DFT results

Task: estimate the r²SCAN+rVV10 result for a TlInTe₂(110)/Ge(111) stack.
Answer: work of separation 0.719 J/m², shortest distance across 2.80 Å and interface dipole -1.42 eV

Task: estimate the r²SCAN+rVV10 result for a RbBr(110)/K₂Se(110) stack, lattice match 2.
Answer: work of separation 0.340 J/m², shortest distance across 3.32 Å and interface dipole -0.174 eV

Q: What does r²SCAN+rVV10 give for Cr(110) on K-ended KMgF3(001) (cubic perovskite structure) (remark: this method failed a lab check: a work of adhesion's change between two substrates)?
A: The work of separation is 0.370 J/m², the work of adhesion (at most twice the metal's surface energy) is 0.373 J/m² and the contact angle is 152 degrees.

Q: What does r²SCAN+rVV10 give for a Na(110)/Nb₃Se₄(101̄0) stack?
A: The work of separation is 1.17 J/m², the shortest distance across is 2.83 Å and the contact potential is -2.01 eV.

Q: What does r²SCAN+rVV10 give for P-3m1 MgI2(0001) on Fm-3m SrF2(111)?
A: The work of separation is 0.236 J/m², the shortest distance across is 3.67 Å and the interface dipole is -0.137 eV.

Task: estimate the r²SCAN+rVV10 result for I4/mmm Na4OI2(001) on Fm-3m NaI(100).
Answer: work of separation 0.377 J/m², shortest distance across 3.18 Å and interface dipole -0.0603 eV

Task: estimate the r²SCAN+rVV10 result for a 1T'-MoTe₂(001)/β-W(111) stack.
Answer: work of separation 2.41 J/m², shortest distance across 2.69 Å and contact potential 0.48 eV

Q: What does r²SCAN+rVV10 give for a Ba₃GeO(010)/CaTiO₃(010) stack?
A: The work of separation is 1.64 J/m², the shortest distance across is 1.84 Å and the interface dipole is -1.95 eV.

Task: estimate the r²SCAN+rVV10 result for a Ta₂GaC(0001)/PtSe₂(0001) stack.
Answer: work of separation 2.32 J/m², shortest distance across 2.55 Å and contact potential 0.11 eV

Task: estimate the r²SCAN+rVV10 result for a Co₂MnSi(110)/ThTe(110) stack, lattice match 2.
Answer: work of separation 2.44 J/m², shortest distance across 2.70 Å and contact potential 2.17 eV

Q: What does r²SCAN+rVV10 give for Pnma Ca2GeO4(100) on R-3m RbPrSe2(10-11)?
A: The work of separation is 0.70 J/m², the shortest distance across is 2.51 Å and the interface dipole is -1.27 eV.

Task: estimate the r²SCAN+rVV10 result for C2/m HgCdO2(11-1) on Pm-3m K3OI(110).
Answer: work of separation 0.44 J/m², shortest distance across 2.64 Å and interface dipole 2.76 eV